Calculated properties

According to PET-OMat-S (machine-learned potential), CsRhTe2 (R-3m, rhombohedral) has a single-crystal elastic constant C44 of 18.01 GPa, a Poisson's ratio (Hill) of 0.294, a polycrystalline longitudinal sound velocity of 3.212 km/s, an isotropic aggregate V_S of 1.734 km/s and a Θ_D (elastic) of 182.2 K.
At the r²SCAN+rVV10 level, In6IrSe2S (P1, triclinic) shows an indium 5s density of states at the Fermi energy per eV per indium atom of 0.11, an indium 5p density of states at the Fermi energy per eV per indium atom of 0.16, an iridium 5d density of states at the Fermi energy per eV per iridium atom of 0.39, a selenium 4p density of states at the Fermi energy per eV per selenium atom of 0.13 and a sulfur 3p density of states at the Fermi energy per eV per sulfur atom of 0.12.
According to r2SCAN meta-GGA, NpMn2Si2 (I4/mmm, tetragonal) has a net magnetization of 0.0 μB/atom.
According to GGA-PBEsol, Se substituting for Cl in Ag2ZnCl4 (I-4) (12.5% Se) has a total spin moment per cell of 1 Bohr magnetons.
According to r²SCAN+rVV10, Hf5Ge3 (10-10) on rhombohedral LaAlO3 (10-14) has a shortest interfacial contact distance of 2.01 Å and an interface dipole (ID) of 0.748 eV.
According to HSE06 + SOC, electrons in Cu2MgSiSeS3 (Cm, monoclinic) has a Seebeck coefficient S at room temperature and doping concentration 1e+18 cm⁻³ of -319 μV K⁻¹, a Seebeck coefficient S at room temperature and doping concentration 1e+19 cm⁻³ of -141 μV K⁻¹ and a Seebeck coefficient S at room temperature and doping concentration 1e+20 cm⁻³ of -41 μV K⁻¹.
At the r2SCAN meta-GGA level, Sr3Ce2PaN6 (C2/m) shows a density of states at the Fermi energy including spin-orbit interaction of 0.64 per eV per atom.
According to r2SCAN meta-GGA, YMgAuO3 (P21/c, monoclinic) has a calculated band gap E_g of 2.6 eV.
At the r²SCAN+rVV10 level, Ir3Si (001) on CaHCl (001) shows a shortest interfacial contact distance of 2.54 Å and an interface dipole (ID) of 0.835 eV.
At the r²SCAN+rVV10 level, In2Te3 (indium sesquitelluride) (C2/m, monoclinic) shows an ω_p of 0.67 eV, an RMS Fermi velocity of 2.16 ×10⁵ m/s, a λ × ρ_0 of 261 ×10⁻¹⁶ Ω m², a minimum plasma frequency of 0.62 eV, a largest principal value of ω_p of 0.74 eV and a ρλ along the most favorable axis of 233 ×10⁻¹⁶ Ω m².
According to r²SCAN + SOC, electrons in Y3BiO6 (R-3) (remark: The electrons are so heavy that they may hop rather than move in bands, which the calculation assumes) has a Seebeck coefficient S at T = 600 K and doping concentration 1e+18 cm⁻³ of -749 μV K⁻¹, a Seebeck coefficient S at T = 600 K and doping concentration 1e+19 cm⁻³ of -551 μV K⁻¹, a Seebeck coefficient S at T = 600 K and doping concentration 1e+20 cm⁻³ of -352 μV K⁻¹ and a Seebeck coefficient S at T = 600 K and doping concentration 1e+21 cm⁻³ of -143 μV K⁻¹.
At the r²SCAN+rVV10 level, BaNi2Si (R-3m, rhombohedral) shows a calculated band gap E_g of 0.0 eV.
At the Meep, on r²SCAN+rVV10 level, La2PbHO (I-4m2) shows an extinction ratio of the wire grid at 193 nm of 18.1 dB and a wire-grid polarizer transmittance at 193 nm of 26 %.
At the r2SCAN meta-GGA level, Ti2MnNiIr2Ga2 (P-4m2, tetragonal) shows a magnetic moment at the Ti site of -0.18 Bohr magnetons, a magnetic moment at the Mn site of 3.44 Bohr magnetons, a magnetic moment at the Ni site of -0.56 Bohr magnetons and a magnetic moment at the Ga site of -0.03 Bohr magnetons.
At the r²SCAN+SOC level, Rh on the Nb site (Rh_Nb) in NbIr (P4/mmm, tetragonal) (dopant: Rh, 6.25%) shows an average DOS within approximately ±0.4 eV of the Fermi level of 0.732 states/eV per atom.
According to r2SCAN meta-GGA, Rb2Zn2ThSeS4 (C2/c) has an incompressibility of 27 GPa.